CdI2-type tin diselenide, 2D sheet, 3-layer slab by CHGNet 0.3.0+D3(BJ) (machine-learned potential) => cleaving energy 0.4 J m-2